DFT results

We ran r²SCAN+U on Sr₃MgCoO₆ (space group C2/c, #15) and found that its rms displacement at 298 K (Sr, a) is 0.072 Å, its rms displacement at 298 K (Sr, b) is 0.071 Å, its rms displacement at 298 K (Sr, c) is 0.072 Å, its rms displacement at 298 K (Mg, a) is 0.071 Å, its rms displacement at 298 K (Mg, b) is 0.078 Å and its rms displacement at 298 K (Mg, c) is 0.076 Å.
We ran r²SCAN+U on Y₂FeO₅ (space group Pnma, #62) and found that its rms displacement at 298 K (O, a) is 0.088 Å, its rms displacement at 298 K (O, b) is 0.075 Å and its rms displacement at 298 K (O, c) is 0.086 Å.
When CoMnCrO₄ (space group P4₁22, #91) is calculated with r²SCAN+U, the rms displacement at 298 K (O, c) is 0.069 Å and the rms displacement at 298 K (O, perpendicular to c) is 0.069 Å.
When NaInBr₄ (space group P2₁2₁2₁, #19) is calculated with r²SCAN+rVV10, the rms displacement at 298 K (Br, a) is 0.178 Å, the rms displacement at 298 K (Br, b) is 0.183 Å and the rms displacement at 298 K (Br, c) is 0.188 Å.
When Lu₂GeO₅ (space group Pnma, #62) is calculated with r2SCAN meta-GGA, the rms displacement at 298 K (O, a) is 0.075 Å, the rms displacement at 298 K (O, b) is 0.069 Å and the rms displacement at 298 K (O, c) is 0.076 Å.
When ordered CdSe₀.₅S₀.₅ (space group I4̄2d, #122) is calculated with r²SCAN+rVV10, the rms displacement at 298 K (Cd, c) is 0.141 Å, the rms displacement at 298 K (Cd, perpendicular to c) is 0.143 Å, the rms displacement at 298 K (Se, c) is 0.126 Å, the rms displacement at 298 K (Se, perpendicular to c) is 0.126 Å, the rms displacement at 298 K (S, c) is 0.121 Å and the rms displacement at 298 K (S, perpendicular to c) is 0.125 Å.
We ran r2SCAN meta-GGA on NdS₂ (space group P2₁/c, #14) and found that its rms displacement at 298 K (Nd, a) is 0.085 Å, its rms displacement at 298 K (Nd, b) is 0.080 Å, its rms displacement at 298 K (Nd, c) is 0.080 Å, its rms displacement at 298 K (S, a) is 0.086 Å, its rms displacement at 298 K (S, b) is 0.092 Å and its rms displacement at 298 K (S, c) is 0.087 Å.
We ran r2SCAN meta-GGA on Ca₂Pt₃Al₉ (space group Cmcm, #63) and found that its rms displacement at 298 K (Al, a) is 0.072 Å, its rms displacement at 298 K (Al, b) is 0.073 Å and its rms displacement at 298 K (Al, c) is 0.085 Å.
When BaCdS₂ (space group Pnma, #62) is calculated with r²SCAN+rVV10, the rms displacement at 298 K (Ba, a) is 0.110 Å, the rms displacement at 298 K (Ba, b) is 0.093 Å, the rms displacement at 298 K (Ba, c) is 0.109 Å, the rms displacement at 298 K (Cd, a) is 0.192 Å, the rms displacement at 298 K (Cd, b) is 0.113 Å and the rms displacement at 298 K (Cd, c) is 0.167 Å.
We ran r2SCAN meta-GGA on Mg₃RuO₆ (space group R3̄, #148) and found that its rms displacement at 298 K (Mg, c) is 0.082 Å, its rms displacement at 298 K (Mg, perpendicular to c) is 0.080 Å, its rms displacement at 298 K (Ru, c) is 0.064 Å, its rms displacement at 298 K (Ru, perpendicular to c) is 0.061 Å, its rms displacement at 298 K (O, c) is 0.083 Å and its rms displacement at 298 K (O, perpendicular to c) is 0.081 Å.
When InAlWO₆ (space group P3̄1c, #163) is calculated with r2SCAN meta-GGA, the rms displacement at 298 K (O, c) is 0.073 Å and the rms displacement at 298 K (O, perpendicular to c) is 0.069 Å.
When Mg2Ni2Ta2O9 (space group P-3c1) is calculated with r²SCAN+U, the rms displacement at 298 K (O, c) is 0.075 Å and the rms displacement at 298 K (O, perpendicular to c) is 0.070 Å.